Calculated properties

Sb2S3(100) [Pnma]/BaMoO4(001) [I41/a] interface by r2SCAN+rVV10 with HSE06 band edges -> valence band offset ΔEv (positive if lower in BaMoO4) 2.44 eV, conduction band offset ΔEc (positive if lower in BaMoO4) -1.30 eV
P3221 SiO2(10-10) on P42/mnm MgF2(110) by r2SCAN+rVV10 with HSE06 band edges -> valence band offset ΔEv (positive if lower in MgF2) 1.86 eV, conduction band offset ΔEc (positive if lower in MgF2) 0.0918 eV
GaN(10-10) [P63mc]/Ga2O3(01-12) [R-3c] interface, coincidence cell 3 by r2SCAN+rVV10 with HSE06 band edges -> valence band offset ΔEv (positive if lower in Ga2O3) 1.63 eV, conduction band offset ΔEc (positive if lower in Ga2O3) 0.200 eV [measured: the interface of GaN with Ga2O3: valence band offset = 1.4 eV (GaN's edge is the higher, polycrystalline Ga2O3, by oxidation, XPS Kraut method), conduction band offset = 0.3 eV (Ga2O3's edge is the higher, electron-beam evaporated Ga2O3, XPS)]
AgInTe2(110) [I-42d]/InSb(110) [F-43m] interface by r2SCAN+rVV10 (remark: not checked against measurements) -> valence band offset ΔEv (positive if lower in InSb) -0.28 eV, conduction band offset ΔEc (positive if lower in InSb) 0.23 eV
YF3(010) [Pnma]/La2Zr2O7(110) [Fd-3m] interface by r2SCAN+rVV10 with HSE06 band edges -> valence band offset ΔEv (positive if lower in La2Zr2O7) -3.22 eV, conduction band offset ΔEc (positive if lower in La2Zr2O7) 1.55 eV
MgO(100) [Fm-3m]/MgRh2O4(100) [Fd-3m] interface by r2SCAN+rVV10 with HSE06 band edges -> valence band offset ΔEv (positive if lower in MgRh2O4) -0.541 eV, conduction band offset ΔEc (positive if lower in MgRh2O4) 3.03 eV
Ga2AsP(100) [P-4m2] [zincblende (110)]/Sr2B2O5(001) [P21/c] interface, coincidence cell 2 by r2SCAN+rVV10 with HSE06 band edges -> valence band offset ΔEv (positive if lower in Sr2B2O5) 4.04 eV, conduction band offset ΔEc (positive if lower in Sr2B2O5) -0.368 eV
P42/mnm TiO2(110) on P63cm GdInO3(10-10) by r2SCAN+rVV10 with HSE06 band edges (remark: 4f levels left out) -> valence band offset ΔEv (positive if lower in GdInO3) -0.12 eV, conduction band offset ΔEc (positive if lower in GdInO3) -0.28 eV
LiF(100) [Fm-3m]/SrCu2O2(101) [I41/amd] interface by r2SCAN+rVV10 with HSE06 band edges -> valence band offset ΔEv (positive if lower in SrCu2O2) -5.02 eV, conduction band offset ΔEc (positive if lower in SrCu2O2) 3.74 eV
F-43m GaAs(100) on Pnma SrSnO3(010), fit 2 by r2SCAN+rVV10 with HSE06 band edges -> valence band offset ΔEv (positive if lower in SrSnO3) 1.86 eV, conduction band offset ΔEc (positive if lower in SrSnO3) -0.409 eV
LaCuOSe(100) [P4/nmm]/BaHCl(101) [P4/nmm] interface by r2SCAN+rVV10 with HSE06 band edges -> valence band offset ΔEv (positive if lower in BaHCl) 2.22 eV, conduction band offset ΔEc (positive if lower in BaHCl) 0.41 eV
ZnS(110) [F-43m]/Ga2AsP(100) [P-4m2] [zincblende (110)] interface by r2SCAN+rVV10 with dielectric-dependent hybrid r2SCAN band edges (remark: not checked against measurements) -> valence band offset ΔEv (positive if lower in Ga2AsP) -1.59 eV, conduction band offset ΔEc (positive if lower in Ga2AsP) 0.53 eV
K2PtCl4(201) [P4/mmm]/InGaN2(110) [Pmc21] [wurtzite (10-10)] interface by r2SCAN+rVV10 with HSE06 band edges -> valence band offset ΔEv (positive if lower in InGaN2) -1.29 eV, conduction band offset ΔEc (positive if lower in InGaN2) 0.19 eV
CdSnP2(110) [I-42d]/AlF3(10-14) [R-3c] interface by r2SCAN+rVV10 with HSE06 band edges -> valence band offset ΔEv (positive if lower in AlF3) 6.28 eV, conduction band offset ΔEc (positive if lower in AlF3) -3.26 eV
BaTiO3(010) [Amm2]/SrY2O4(001) [Pnma] interface by r2SCAN+rVV10 with HSE06 band edges -> valence band offset ΔEv (positive if lower in SrY2O4) -0.11 eV, conduction band offset ΔEc (positive if lower in SrY2O4) -1.90 eV
Ga4GeO8(001) [C2/m]/Ga2O3(100) [C2/m] interface by r2SCAN+rVV10 with HSE06 band edges -> valence band offset ΔEv (positive if lower in Ga2O3) -0.258 eV, conduction band offset ΔEc (positive if lower in Ga2O3) -0.178 eV
TlBr(100) [Pm-3m]/SrTiO3(100) [Pm-3m] interface, coincidence cell 2 by r2SCAN+rVV10 with HSE06 band edges -> valence band offset ΔEv (positive if lower in SrTiO3) 1.97 eV, conduction band offset ΔEc (positive if lower in SrTiO3) 0.481 eV
P-3m1 La2O2S(01-11) on Pbam Bi2Al4O9(001) by r2SCAN+rVV10 with HSE06 band edges -> valence band offset ΔEv (positive if lower in Bi2Al4O9) 0.47 eV, conduction band offset ΔEc (positive if lower in Bi2Al4O9) 0.70 eV
NdOCl(001) [P4/nmm]/PbBi2S4(001) [Pnma] interface by r2SCAN+rVV10 with HSE06 band edges (remark: 4f levels left out) -> valence band offset ΔEv (positive if lower in PbBi2S4) -1.51 eV, conduction band offset ΔEc (positive if lower in PbBi2S4) 3.15 eV
Fm-3m MgO(100) on Fm-3m CdO(100) by r2SCAN+rVV10 with HSE06 band edges -> valence band offset ΔEv (positive if lower in CdO) -0.633 eV, conduction band offset ΔEc (positive if lower in CdO) 5.18 eV
P4mm BaTiO3(100) on Cmme Pb2OClF(010) by r2SCAN+rVV10 with HSE06 band edges -> valence band offset ΔEv (positive if lower in Pb2OClF) -0.0903 eV, conduction band offset ΔEc (positive if lower in Pb2OClF) -0.142 eV
LiBr(100) [Fm-3m]/NaYS2(10-14) [R-3m] interface by r2SCAN+rVV10 with HSE06 band edges -> valence band offset ΔEv (positive if lower in NaYS2) -0.981 eV, conduction band offset ΔEc (positive if lower in NaYS2) 1.97 eV
CdSe(110) [F-43m]/Gd3Ga5O12(110) [Ia-3d] interface by r2SCAN+rVV10 with HSE06 band edges (remark: 4f levels left out) -> valence band offset ΔEv (positive if lower in Gd3Ga5O12) 2.13 eV, conduction band offset ΔEc (positive if lower in Gd3Ga5O12) -1.68 eV
GeO2(100) [P42/mnm]/PbS(100) [Fm-3m] interface by r2SCAN+rVV10 with HSE06 band edges -> valence band offset ΔEv (positive if lower in PbS) -3.68 eV
BaGeO3(001) [P212121]/Ba2ZrO4(110) [I4/mmm] interface, coincidence cell 2 by r2SCAN+rVV10 with HSE06 band edges -> valence band offset ΔEv (positive if lower in Ba2ZrO4) -1.69 eV, conduction band offset ΔEc (positive if lower in Ba2ZrO4) -0.796 eV
RbF(100) [Fm-3m]/RbCaF3(100) [Pm-3m] interface by r2SCAN+rVV10 with HSE06 band edges -> valence band offset ΔEv (positive if lower in RbCaF3) 0.0920 eV, conduction band offset ΔEc (positive if lower in RbCaF3) -0.883 eV
ZnAl2Se4(100) [I-4]/GaAs(100) [F-43m] interface by r2SCAN+rVV10 with HSE06 band edges -> valence band offset ΔEv (positive if lower in GaAs) -1.63 eV, conduction band offset ΔEc (positive if lower in GaAs) 0.297 eV
CuInS2(110) [I-42d]/CuBr(110) [F-43m] interface by HSE (remark: not checked against measurements) -> valence band offset ΔEv (positive if lower in CuBr) -0.16 eV, conduction band offset ΔEc (positive if lower in CuBr) -1.14 eV
ZnO(10-10) [P63mc]/HfO2(001) [P42/nmc] interface by r2SCAN+rVV10 with HSE06 band edges -> valence band offset ΔEv (positive if lower in HfO2) 1.36 eV, conduction band offset ΔEc (positive if lower in HfO2) -2.42 eV [measured: the interface of ZnO with HfO2: conduction band offset = 2.29 eV (HfO2's edge is the higher)]
Hf2N2S(0001) [P-3m1]/MgS(100) [Fm-3m] interface, coincidence cell 2 by r2SCAN+rVV10 with HSE06 band edges -> valence band offset ΔEv (positive if lower in MgS) 0.498 eV, conduction band offset ΔEc (positive if lower in MgS) -1.59 eV
LiF(100) [Fm-3m]/SrTiO3(100) [Pm-3m] interface by r2SCAN+rVV10 with HSE06 band edges -> valence band offset ΔEv (positive if lower in SrTiO3) -2.78 eV, conduction band offset ΔEc (positive if lower in SrTiO3) 5.73 eV
Cu2CdSiTe4(110) [I-42m]/MoSe2(0001) [P63/mmc] interface by r2SCAN+rVV10 with HSE06 band edges -> valence band offset ΔEv (positive if lower in MoSe2) 0.494 eV, conduction band offset ΔEc (positive if lower in MoSe2) 0.232 eV